First-principles data

cesium lithium tantalum sulfide CsLi3Ta4S12 (Im-3)
functional: N12
cell volume V: 766.5 Å³
number of formula units Z: 2
volume per atom: 19.16 Å³

Cr-Pd-Ag-Au compound Cr2Pd2AgAu3 (Fmmm)
functional: DFT (PBEsol)
cell volume V: 499.0 Å³
number of formula units Z: 4

Fe-Co-Ni compound Fe2Co5Ni (P4/mmm)
functional: EAM (force field)
cell volume V (8 atoms): 89.72 Å³

Cs2SnF6 (P-3m1)
functional: DFT (PBEsol)
cell volume V: 171.4 Å³
number of atoms in the cell: 9

GaB2N2Sb (Cm)
functional: PET-OMAD-S (machine-learned potential)
cell volume V: 181.5 Å³
number of formula units Z: 2

iridium boride Ir2B3 (P63/mmc)
functional: r2SCAN+rVV10
cell volume V (Z = 2): 100.9 Å³

K2Pb2Si2O7 (P-3m1)
functional: DFT (r2SCAN)
cell volume V: 211.4 Å³
number of atoms in the cell: 13
volume per atom: 16.26 Å³

I8BrCl3 (P1)
functional: r2SCAN+D3(BJ)
cell volume V: 485.8 Å³
number of formula units Z: 1